Computed values

Experiment gives Pd5B2 (C2/c) a density of 10.684 g/cm³ (X-ray). According to r2SCAN, Pd5B2 (C2/c) has an E_hull of 8 meV atom⁻¹, an energy of cohesion of 4.96 eV per atom, a total density of states (TDOS) at E_F of 0.31 per eV per atom, a Sommerfeld constant without mass enhancement of 5.18 mJ/(mol K²) and a calculated density of 10.58 g/cc. At the r2SCAN level, Cr3 Mn1 V6 (P2_1/m) shows an E_hull of 23 meV atom⁻¹, an energy of cohesion of 4.19 eV per atom, a total density of states (TDOS) at E_F of 0.74 per eV per atom, a Sommerfeld constant without mass enhancement of 17.5 mJ/(mol K²) and a calculated density of 6.75 g/cc. At the r²SCAN+rVV10 level, Ag2CdSiTeSe3 (Cm) shows a heat capacity at constant volume (50 K) of 89.6 J/(mol K), a heat capacity at constant volume (100 K) of 141.6 J/(mol K), a heat capacity at constant volume (200 K) of 177.6 J/(mol K), a heat capacity at constant volume (298 K) of 188.8 J/(mol K), a heat capacity at constant volume (600 K) of 196.8 J/(mol K) and a heat capacity at constant volume (1000 K) of 198.4 J/(mol K). According to r2SCAN, TaNb3V8 (P3m1) has an E_hull of 0.0 meV atom⁻¹, an energy of cohesion of 5.47 eV per atom, a total density of states (TDOS) at E_F of 0.85 per eV per atom, a Sommerfeld constant without mass enhancement of 24.0 mJ/(mol K²), a calculated density of 7.98 g/cc and a formation energy with SOC of -0.082 eV per atom. At the r2SCAN level, Ti2Au3Zn (P-3m1) shows an E_hull of 67 meV atom⁻¹, an energy of cohesion of 3.90 eV per atom, a total density of states (TDOS) at E_F of 0.57 per eV per atom, a Sommerfeld constant without mass enhancement of 7.98 mJ/(mol K²), a calculated density of 12.56 g/cc and a formation energy with SOC of -0.407 eV per atom. At the PBEsol+DMFT level, Cu5 Rh3 (I-4m2) shows an electronic specific heat coefficient of 20.624 mJ/(mol K²). In the lab, Fe2B (I4/mcm) at ambient pressure shows a Sommerfeld coefficient of 10.641 mJ/(mol K²). According to PBEsol+DMFT, tetragonal diiron boride (Fe2B) (I4/mcm) (pressurized to 8 GPa) has an electronic specific heat coefficient of 39.45 mJ/(mol K²). According to r2SCAN, Ir1 Nb4 Rh5 (P-1) has an E_hull of 46 meV atom⁻¹, an energy of cohesion of 6.52 eV per atom, a total density of states (TDOS) at E_F of 0.70 per eV per atom, a Sommerfeld constant without mass enhancement of 16.5 mJ/(mol K²), a calculated density of 11.7 g/cc and a formation energy with SOC of -0.510 eV per atom. At the PBEsol+DMFT level, V2SnPtS8 (P3m1) shows an electronic specific heat coefficient of 53.84 mJ/(mol K²). At the PBEsol+DMFT level, Al1 Fe1 Sn1 (I4mm) (ε_biax = +1.5% in the (001) plane) shows an electronic specific heat coefficient of 36.06 mJ/(mol K²). At the PBEsol+DMFT level, NbFeNi2 (I4/mmm) shows an electronic specific heat coefficient of 36.608 mJ/(mol K²). At the r2SCAN level, Cr1 Fe5 Ir6 (Immm) shows an E_hull of 28 meV atom⁻¹, an energy of cohesion of 5.98 eV per atom, a total density of states (TDOS) at E_F of 0.43 per eV per atom, a Sommerfeld constant without mass enhancement of 12.1 mJ/(mol K²), a calculated density of 15.33 g/cc and a formation energy with SOC of -0.176 eV per atom. According to PBEsol+DMFT, the (001) surface of marcasite-type NiSe2 (Pnnm) (3.6 Å film) has an electronic specific heat coefficient of 2.610 mJ/(mol K²). According to r²SCAN+rVV10, Ag1 Bi1 S8 Y4 (R3m) has a heat capacity at constant volume (50 K) of 101 J/(mol K), a heat capacity at constant volume (100 K) of 207 J/(mol K), a heat capacity at constant volume (200 K) of 297 J/(mol K), a heat capacity at constant volume (298 K) of 323 J/(mol K), a heat capacity at constant volume (600 K) of 343 J/(mol K) and a heat capacity at constant volume (1000 K) of 347 J/(mol K). At the r2SCAN level, Au3 Ba4 In1 (Pmm2) shows an E_hull of 43 meV atom⁻¹, an energy of cohesion of 3.30 eV per atom, a total density of states (TDOS) at E_F of 0.64 per eV per atom, a Sommerfeld constant without mass enhancement of 12.00 mJ/(mol K²), a calculated density of 7.35 g/cc and a formation energy with SOC of -0.691 eV per atom. According to r2SCAN, Ce1 Os1 Si1 (P4/nmm) has an E_hull of 19 meV atom⁻¹, an energy of cohesion of 6.29 eV per atom, a total density of states (TDOS) at E_F of 0.94 per eV per atom, a Sommerfeld constant without mass enhancement of 6.69 mJ/(mol K²), a calculated density of 9.71 g/cc and a formation energy with SOC of -0.695 eV per atom. At the r2SCAN level, Zr0.63Al0.22Cu0.15 glass (remark: a learned potential made the glass) shows a S_vib(300 K) of 4.20 k_B per atom and a vibrational zero-point energy of 30.5 meV atom⁻¹. According to r2SCAN, Ga3 Pd2 Sc3 (P-62m) has an E_hull of 77 meV atom⁻¹, an energy of cohesion of 4.36 eV per atom, a total density of states (TDOS) at E_F of 0.56 per eV per atom, a Sommerfeld constant without mass enhancement of 10.64 mJ/(mol K²) and a calculated density of 6.40 g/cc. At the r²SCAN+U level, Ag2 Al1 Fe1 O4 (P-3m1) shows a heat capacity at constant volume (50 K) of 28.0 J/(mol K), a heat capacity at constant volume (100 K) of 64.0 J/(mol K), a heat capacity at constant volume (200 K) of 122.4 J/(mol K), a heat capacity at constant volume (298 K) of 154.4 J/(mol K), a heat capacity at constant volume (600 K) of 185.6 J/(mol K) and a heat capacity at constant volume (1000 K) of 194.4 J/(mol K). According to r2SCAN, ordered Hf1.5Ti1.5In (Pmmm) has an E_hull of 18 meV atom⁻¹, an energy of cohesion of 4.91 eV per atom, a total density of states (TDOS) at E_F of 0.70 per eV per atom, a Sommerfeld constant without mass enhancement of 6.60 mJ/(mol K²), a calculated density of 9.44 g/cc and a formation energy with SOC of -0.174 eV per atom. At the r²SCAN+rVV10 level, AuSn2As3 (Cc) shows an E_hull of 58 meV atom⁻¹, an energy of cohesion of 3.35 eV per atom, a total density of states (TDOS) at E_F of 0.07 per eV per atom, a Sommerfeld constant without mass enhancement of 1.08 mJ/(mol K²), a calculated density of 6.72 g/cc and a formation energy with SOC of -0.032 eV per atom. According to r2SCAN, C2 In1 Mg1 Zr4 (P-6m2) has an E_hull of 19 meV atom⁻¹, an energy of cohesion of 5.94 eV per atom, a total density of states (TDOS) at E_F of 0.61 per eV per atom, a Sommerfeld constant without mass enhancement of 11.44 mJ/(mol K²) and a calculated density of 5.83 g/cc. According to PET-MAD, harmonic, on a structure that the potential relaxed and DFT didn't, ordered Hg0.4Zn0.6O (Pc) has an upper edge divided by lower edge of the lowest-frequency gap in the phonon spectrum computed with a machine-learning force field (1 without a gap) of 1, a ZPE (MLIP) of 52.2 meV atom⁻¹ and a vibrational entropy at 298 K from a machine-learning potential of 53.8 J/(mol K). According to r²SCAN+U, Sr3FeTiO7 (I4mm) has an E_hull of 5 meV atom⁻¹, a total density of states (TDOS) at E_F of 0.06 per eV per atom, a Sommerfeld constant without mass enhancement of 1.7 mJ/(mol K²) and a calculated density of 5.21 g/cc. According to r2SCAN, Al3 Co1 Mg3 Si2 (P-62m) has an E_hull of 119 meV atom⁻¹, an energy of cohesion of 3.48 eV per atom, a total density of states (TDOS) at E_F of 0.23 per eV per atom, a Sommerfeld constant without mass enhancement of 4.77 mJ/(mol K²) and a calculated density of 3.05 g/cc. At the r2SCAN level, Pt4GeSi (P4/mmm) shows an E_hull of 0.0 meV atom⁻¹, an energy of cohesion of 5.81 eV per atom, a total density of states (TDOS) at E_F of 0.24 per eV per atom, a Sommerfeld constant without mass enhancement of 3.48 mJ/(mol K²), a calculated density of 15.2 g/cc and a formation energy with SOC of -0.560 eV per atom. At the r2SCAN level, Ag2 F8 Sr1 (I422) shows a phonon entropy at 50 K of 45 J/(mol K), a phonon entropy at 100 K of 113 J/(mol K), a phonon entropy at 200 K of 231 J/(mol K), a phonon entropy at 298 K of 318 J/(mol K), a phonon entropy at 600 K of 494 J/(mol K) and a phonon entropy at 1000 K of 629 J/(mol K). According to r2SCAN, Ag1 Ba1 Cu2 (R-3m) has an E_hull of 87 meV atom⁻¹, an energy of cohesion of 3.22 eV per atom, a total density of states (TDOS) at E_F of 0.41 per eV per atom, a Sommerfeld constant without mass enhancement of 3.88 mJ/(mol K²) and a calculated density of 6.58 g/cc. According to r²SCAN+rVV10, Br2 I1 Ru1 (Amm2) has an E_hull of 6 meV atom⁻¹, an energy of cohesion of 3.09 eV per atom, a total density of states (TDOS) at E_F of 0.34 per eV per atom, a Sommerfeld constant without mass enhancement of 3.20 mJ/(mol K²), a calculated density of 5.53 g/cc and a formation energy with SOC of -0.312 eV per atom. At the PBEsol+DMFT level, Fe7 Rh1 (Fm-3m) (in the RhNi7 lattice) shows an electronic specific heat coefficient of 82.48 mJ/(mol K²). According to PBEsol+DMFT, La1 N1 Ni2 P1 (Cmcm) has an electronic specific heat coefficient of 9.735 mJ/(mol K²). At the r2SCAN level, Al2 Ga1 Mg6 (C2/c) shows an E_hull of 65 meV atom⁻¹, an energy of cohesion of 2.25 eV per atom, a total density of states (TDOS) at E_F of 0.37 per eV per atom, a Sommerfeld constant without mass enhancement of 7.83 mJ/(mol K²) and a calculated density of 2.42 g/cc.